- WRb3H7 (Fmm2, no. 42): DFT (r2SCAN) energy above the convex hull 59 meV atom⁻¹, crystal binding energy relative to isolated atoms 2.60 eV per atom, ρ_calc 4.06 g/cm3, ΔH_f (incl. SOC) -0.183 eV per atom
- KMnP4O12 (C2/m): r²SCAN+U energy above the convex hull 0.0 meV atom⁻¹, ρ_calc 2.59 g/cm3
- NiFeV4O12 (C2): r²SCAN+U energy above the convex hull 16 meV atom⁻¹, ρ_calc 3.52 g/cm3
- BaNi(CO3)2 (R-3): r²SCAN+U energy above the convex hull 34 meV atom⁻¹, ρ_calc 4.27 g/cm3
- YInS3 (P21/m): r²SCAN+rVV10 energy above the convex hull 81 meV atom⁻¹, crystal binding energy relative to isolated atoms 4.77 eV per atom, ρ_calc 3.65 g/cm3
- Cd3LiRbO4 (Cm, no. 8): DFT (r2SCAN) energy above the convex hull 3 meV atom⁻¹, crystal binding energy relative to isolated atoms 3.25 eV per atom, ρ_calc 5.88 g/cm3
- Ti7Ca2O16 (R-3, no. 148): DFT (r2SCAN) energy above the convex hull 43 meV atom⁻¹, crystal binding energy relative to isolated atoms 6.63 eV per atom, ρ_calc 4.29 g/cm3
- MnLuF6 (I4/mmm, no. 139): r²SCAN+U energy above the convex hull 67 meV atom⁻¹, ρ_calc 4.26 g/cm3
- MgPbLi2Cl6 (R3, no. 146): DFT (r2SCAN) energy above the convex hull 42 meV atom⁻¹, crystal binding energy relative to isolated atoms 3.41 eV per atom, ρ_calc 3.35 g/cm3, ΔH_f (incl. SOC) -1.826 eV per atom
- Pa2Li3NaTe6 (C2/m, no. 12): r²SCAN+rVV10 energy above the convex hull 40 meV atom⁻¹, crystal binding energy relative to isolated atoms 3.98 eV per atom, ρ_calc 5.97 g/cm3, ΔH_f (incl. SOC) -1.079 eV per atom
- C11H16O6 (P21): r²SCAN+rVV10 energy above the convex hull 193 meV atom⁻¹, crystal binding energy relative to isolated atoms 4.65 eV per atom, ρ_calc 1.37 g/cm3
- MgNi4O5(O2)2 (P2/c): DFT (r2SCAN) energy above the convex hull 272 meV atom⁻¹, crystal binding energy relative to isolated atoms 4.22 eV per atom, ρ_calc 3.93 g/cm3
- TaFeO4 (C2/m, no. 12): r²SCAN+U energy above the convex hull 9 meV atom⁻¹, ρ_calc 6.51 g/cm3, ΔH_f (incl. SOC) -2.580 eV per atom
- NpIn3La2Te6 (C2/m, no. 12): r²SCAN+rVV10 energy above the convex hull 89 meV atom⁻¹, crystal binding energy relative to isolated atoms 4.14 eV per atom, ρ_calc 6.26 g/cm3, ΔH_f (incl. SOC) -1.083 eV per atom
- CrLaBa2O6 (C2/m, no. 12): r²SCAN+U energy above the convex hull 146 meV atom⁻¹, ρ_calc 6.21 g/cm3
- CoPr6Br10 (P-1, no. 2): r²SCAN+rVV10 (remark: 4f levels left out) energy above the convex hull 0.0 meV atom⁻¹, ρ_calc 4.92 g/cm3, non-4f contribution to the total magnetic moment 0.00 μB per formula unit
- AgK3Ge4 (Pmmn, no. 59): DFT (r2SCAN) energy above the convex hull 0.0 meV atom⁻¹, crystal binding energy relative to isolated atoms 2.86 eV per atom, ρ_calc 3.50 g/cm3
- LiCe2N3 (Immm): DFT (r2SCAN) energy above the convex hull 13 meV atom⁻¹, crystal binding energy relative to isolated atoms 5.36 eV per atom, ρ_calc 6.05 g/cm3
- Co5Te4O12Cl2 (C2/c, no. 15): r²SCAN+U+rVV10 energy above the convex hull 4 meV atom⁻¹, ρ_calc 5.20 g/cm3, ΔH_f (incl. SOC) -1.208 eV per atom
- C12H14Cl2N2OS (P-1, no. 2): r²SCAN+rVV10 energy above the convex hull 233 meV atom⁻¹, crystal binding energy relative to isolated atoms 4.65 eV per atom, ρ_calc 1.51 g/cm3
- SnTlHF6 (P1, no. 1): DFT (r2SCAN) energy above the convex hull 27 meV atom⁻¹, crystal binding energy relative to isolated atoms 3.75 eV per atom, ρ_calc 5.11 g/cm3, ΔH_f (incl. SOC) -2.285 eV per atom
- AgRb2F6 (I4/mmm, no. 139): DFT (r2SCAN) energy above the convex hull 8 meV atom⁻¹, crystal binding energy relative to isolated atoms 3.08 eV per atom, ρ_calc 4.12 g/cm3
- Fe2Tl2Cl7 (Cm, no. 8): r²SCAN+U+rVV10 energy above the convex hull 86 meV atom⁻¹, ρ_calc 3.88 g/cm3, ΔH_f (incl. SOC) -1.046 eV per atom
- InMgLiO3 (Imm2, no. 44): DFT (r2SCAN) energy above the convex hull 14 meV atom⁻¹, crystal binding energy relative to isolated atoms 4.65 eV per atom, ρ_calc 5.25 g/cm3
- Tl2Sn2S3 (C2/c): r²SCAN+rVV10 energy above the convex hull 0.0 meV atom⁻¹, crystal binding energy relative to isolated atoms 3.47 eV per atom, ρ_calc 6.44 g/cm3, ΔH_f (incl. SOC) -0.445 eV per atom; vs experimental value: Tl2Sn2S3 (monoclinic): density = 6.55 g/cm³ (X-ray)
- In2CoO4 (Fd-3m, no. 227): r²SCAN+U energy above the convex hull 30 meV atom⁻¹, ρ_calc 6.53 g/cm3
- TiCrAgS4 (I2_12_12_1, no. 24): DFT (r2SCAN) energy above the convex hull 4 meV atom⁻¹, crystal binding energy relative to isolated atoms 4.33 eV per atom, ρ_calc 4.14 g/cm3
- Hg2TeBr3 (P2_1/c, no. 14): r²SCAN+rVV10 energy above the convex hull 0.0 meV atom⁻¹, crystal binding energy relative to isolated atoms 1.88 eV per atom, ρ_calc 6.92 g/cm3, ΔH_f (incl. SOC) -0.469 eV per atom
- Ba2AgLiBr6 (P2_1/c, no. 14): r²SCAN+rVV10 energy above the convex hull 11 meV atom⁻¹, crystal binding energy relative to isolated atoms 3.77 eV per atom, ρ_calc 4.88 g/cm3
- CsSbSO4F2 (Pna2_1, no. 33): DFT (r2SCAN) energy above the convex hull 0.0 meV atom⁻¹, crystal binding energy relative to isolated atoms 4.16 eV per atom, ρ_calc 4.15 g/cm3, ΔH_f (incl. SOC) -2.014 eV per atom
- NaCaGeO4H (P2_1, no. 4): DFT (r2SCAN) energy above the convex hull 0.0 meV atom⁻¹, crystal binding energy relative to isolated atoms 4.76 eV per atom, ρ_calc 3.36 g/cm3
- VBaS3 (Cmc2_1, no. 36): DFT (r2SCAN) energy above the convex hull 15 meV atom⁻¹, crystal binding energy relative to isolated atoms 4.77 eV per atom, ρ_calc 4.05 g/cm3; vs experimental value: VBaS3 (hexagonal, P63/mmc): density = 4.28 g/cm³ (X-ray diffraction)